Simulation summary

Task: estimate the r2SCAN+rVV10 result for AgScP2S6 [P-31c].
Answer: net magnetic moment μ 0.00 μB per atom

Q: What does DFT (r2SCAN) give for Sc5ZrIn4 [Pmmm]?
A: The net magnetic moment μ is 0.14 μB per atom.

Task: estimate the r2SCAN+rVV10 result for Eu2SiTe2S2 [P21/m].
Answer: net magnetic moment μ 2.00 μB per atom

Task: estimate the hybrid DFT (HSE06) result for CaLaPrZn [I4/mmm].
Answer: net magnetic moment μ 0.58 μB per atom

Task: estimate the DFT (r2SCAN) result for YAu2Zn3 [P6/mmm].
Answer: net magnetic moment μ 0.00 μB per atom

Task: estimate the DFT (r2SCAN) result for CaNi4As2 [P42/mnm].
Answer: net magnetic moment μ 0.00 μB per atom

Task: estimate the DFT (r2SCAN) result for Sc5Pd2In4 [Pbam].
Answer: net magnetic moment μ 0.00 μB per atom

Q: What does DFT (r2SCAN) give for Be3Al2C3 [R3m]?
A: The net magnetic moment μ is 0.00 μB per atom.